Computed values

With LDA, we obtain for KBrCl$_2$ (#166) a unit-cell volume (hexagonal axes) of 305.2 Å³ and a number of formula units Z of 3. Calculations on CeYAg$_4$In$_2$ (#123) with MACE-MPA-0 (machine-learned potential) yield a cell volume V of 179.0 Å³ and a number of atoms in the cell of 8. With r2SCAN+rVV10, we obtain for FrAgAt$_2$ (#119) a volume of the conventional unit cell of 355.4 Å³, a number of atoms in the cell of 8 and a volume per atom of 44.43 Å³. Calculations on MgIrAs$_2$ (#160) with PET-MAD-S 1.6 (machine-learned potential) yield a cell volume (hexagonal axes) of 280.3 Å³ and a number of atoms in the cell of 12. Calculations on La$_6$Mg$_2$Ag (#189) with r²SCAN yield a unit-cell volume (9 atoms) of 290.3 Å³ and a volume per atom of 32.26 Å³. With r2SCAN+D4, we obtain for ScBr3 (P63/mmc) a cell volume (Z = 2) of 287.2 Å³. With SevenNet-l3i5 (machine-learned potential), we obtain for AuInSe$_2$ (#166) a unit-cell volume (hexagonal axes, Z = 3) of 274.6 Å³. Calculations on SnS$_2$ (#33) with PET-OMAD-S+D3(BJ) (machine-learned potential) (remark: doubtful: it relaxed to a cell whose proportions differ from the given one's by over 8%) yield a conventional cell volume of 296.7 Å³ and a number of formula units Z of 4. Calculations on SrZnAsP (#44) with r2SCAN+rVV10 yield a cell volume of 346.4 Å³ and a number of atoms in the cell of 16. With r²SCAN, we obtain for BeB$_2$C$_2$ (#59) a unit cell volume (20 atoms) of 155.8 Å³. With PBEsol+D3, we obtain for H$_6$SeSBr$_2$ (#160) (remark: doubtful: it relaxed to a cell whose proportions differ from the given one's by over 8%) a cell volume (hexagonal axes, Z = 3) of 427.3 Å³. Calculations on CaSrSTe (#160) with PET-MAD-S 1.6+D3(BJ) (machine-learned potential) yield a unit-cell volume (hexagonal axes) of 350.8 Å³ and a number of formula units Z of 3. Calculations on antifluorite Na$_2$Se with r²SCAN yield a unit cell volume of 312.3 Å³, a number of formula units Z of 4 and a volume per atom of 26.03 Å³. Calculations on PbSn$_4$SeTe$_4$ (#107) with PBEsol yield a volume of the conventional unit cell (20 atoms) of 613.2 Å³. With PBEsol, we obtain for PbSbO$_2$I (#107) a cell volume of 207.6 Å³, a number of atoms in the cell of 10 and a volume per atom of 20.76 Å³. Calculations on cubic Dy$_2$O$_3$ with PBE yield a unit cell volume (Z = 16) of 1214 Å³.